First-principles data

| Formula | Symmetry | System | Theory | Remark | Result |
|---|---|---|---|---|---|
| cubic Si (100) on cubic InAs (100) | - | - | r2SCAN+rVV10 | - | shortest film–substrate distance 2.33 Å |
| zinc-blende InP | - | vacancy–S complex (V_In–S_P) | DFT (r2SCAN) | S_P–v_In can rearrange into a lower defect; v_In can rearrange into a lower defect | association energy for S_P^+1 + V_In^-1 -> (S_P-V_In)^0 (energy released on pairing) 0.90 eV; association energy for S_P^+1 + V_In^-2 -> (S_P-V_In)^-1 (energy released on pairing) 1.13 eV; association energy for S_P^+1 + V_In^-3 -> (S_P-V_In)^-2 (energy released on pairing) 1.35 eV |
| Mg3Pd4Al | I4/mmm, No. 139 | - | DFT (r2SCAN) | - | formation energy per atom -0.8 eV atom⁻¹ |
| Rh5IrS8 | F-43m | - | DFT (r2SCAN) | - | nearest-neighbour bond length d(Ir–S) 2.25 Å; nearest-neighbour bond length d(Rh–S) 2.26 Å |
| Sr2Pt3Sn | R-3m, No. 166 | - | DFT (PBEsol) | - | calculated bandgap energy 0.0 eV |
| Y3Rh2Si3 | Cmcm | (100) surface, ending in Y3Rh2Si3 over Y3Rh2Si3 | DFT (r2SCAN) | - | isotropic surface stress f (tensile positive) 2.0 N/m |
| Cs3ZnH5 | I4/mcm, No. 140 | Gd substitutional on Zn, in equilibrium with the phases into which the crystal would decompose | r2SCAN with HSE06 band edges | - | formation energy at the VBM for charge state +1 0.44 eV; formation energy at the VBM for charge state 0 2.45 eV; formation energy at the VBM for charge state -1 5.66 eV; formation energy at the VBM for charge state -2 9.65 eV |
| TaFeAs | Pnma | - | r2SCAN+DMFT at 600 K with a fixed double counting | - | percentage of magnetic-ion-derived states at the poorer edge of the DMFT gap Eg, reported as 0 if Eg is zero or set by a wide band 0.00 % |
| Ra2AmF8 | C2/m, No. 12 | - | DFT (r2SCAN) | - | depth of the other spin channel's band edge below the valence band maximum 0.78 eV; width of the fully spin-polarized energy window above the CBM 1.91 eV |
| InSb2Se3 | P-3m1, No. 164 | - | r2SCAN+rVV10 | - | Re(ε) at 633 nm 13; imaginary part of the dielectric function at 633 nm 17 |
| non-crystalline Ta0.58Nb0.28Hf0.14O2.43 | - | - | r2SCAN+rVV10 | a learned potential made the glass; this method failed its lab check; its conductivities tend to be low | vibrational thermal conductivity at 600 K in the Allen–Feldman model 0.798 W/mK |
| Rb4ThPu3Se8 | R-3m, No. 166 | - | r2SCAN+rVV10 | - | 6d-projected local density of states at the Fermi level per eV per thorium atom 0.10; 5f-projected local density of states at the Fermi level per eV per thorium atom 0.11; 6d-projected local density of states at the Fermi level per eV per plutonium atom 0.16; 5f-projected local density of states at the Fermi level per eV per plutonium atom 2.82; 4p-projected local density of states at the Fermi level per eV per selenium atom 0.023 |
| Ba4B2ON4 | Cmce, No. 64 | Be substitutional on B | r2SCAN with HSE06 band edges | further charges may be stable | unpaired electron number in the q = 0 state 1; unpaired electron number in the q = -1 state 0.00 |
| AuCu8 | I4/mmm | (101) surface, 9.9 Å film | DFT (r2SCAN) | - | surface energy 1.7 J/m2 |
| CaZr4N5 | Immm, No. 71 | - | DFT (r2SCAN) | - | λ at the reflectance dip 440 nm; R at the reflectance dip 8 % |
| Cs2LiAlBi2 | Ibam, No. 72 | - | r2SCAN+rVV10 | - | nearest-neighbour bond length d(Al–Bi) 2.82 Å; nearest-neighbour bond length d(Li–Bi) 3.02 Å; nearest-neighbour bond length d(Cs–Bi) 3.81 Å |